Q: What does HSE12 give for Ti2V3Mn in R-3m?
A: The unit cell volume (hexagonal axes) is 249.6 Å³, the number of atoms in the cell is 18 and the volume per atom is 13.87 Å³.

Q: What does r2SCAN meta-GGA give for thorium oxide selenide in P4/nmm, tetragonal?
A: The volume of the unit cell (6 atoms) is 115.3 Å³.

Q: What does HSE06 hybrid DFT give for Ga4Al2NSb5 in P3m1, trigonal?
A: The volume of the unit cell is 314.5 Å³ and the number of atoms in the cell is 12.

Task: estimate the r2SCAN meta-GGA result for Ca3Pd2Au7 in C2/m, monoclinic.
Answer: cell volume (24 atoms) 486.6 Å³

Q: What does DFT (PBE) give for vanadium diboride in P6_3/mmc, hexagonal?
A: The unit cell volume (12 atoms) is 100.8 Å³.

Q: What does BEEF-vdW give for Ag4B4TeSSe6 in P1, triclinic?
A: The unit cell volume is 318.8 Å³ and the number of atoms in the cell is 16.

Q: What does r2SCAN meta-GGA give for AuZn2Sn in Cm?
A: The unit-cell volume is 157.9 Å³ and the number of formula units Z is 2.

Q: What does DFT (PBEsol) give for W3MoO12 in Amm2, orthorhombic?
A: The unit cell volume is 445.7 Å³ and the number of formula units Z is 2.

Q: What does MACE-MPA-0 (machine-learned potential) give for GeZrO3 in Amm2, orthorhombic?
A: The volume of the unit cell (10 atoms) is 147.7 Å³.

Q: What does r2SCAN meta-GGA give for Co3IrSb12 in R-3, rhombohedral?
A: The unit cell volume (hexagonal axes, 48 atoms) is 1141 Å³.

Task: estimate the r2SCAN meta-GGA result for NaGaSnS4 in I-4, tetragonal.
Answer: unit cell volume 359.5 Å³ and number of atoms in the cell 14

Q: What does DFT (PBEsol) give for Ca3Ni4In4 in I-43m?
A: The cell volume (22 atoms) is 454.7 Å³ and the volume per atom is 20.67 Å³.

Task: estimate the AM05 result for rock-salt yttrium monosulphide in Fm-3m, cubic.
Answer: volume of the unit cell 163.2 Å³ and number of atoms in the cell 8

Q: What does DFT-LDA give for Al2TeSe in P-6m2, hexagonal?
A: The cell volume is 216.4 Å³ and the number of formula units Z is 2.

Q: What does PET-OMat-S (machine-learned potential) give for shandite-type Co3In2S2?
A: The volume of the unit cell (hexagonal axes, Z = 3) is 333.5 Å³ and the volume per atom is 15.88 Å³.

Task: estimate the AM05 result for fcc elemental barium.
Answer: cell volume 205.3 Å³ and number of atoms in the cell 4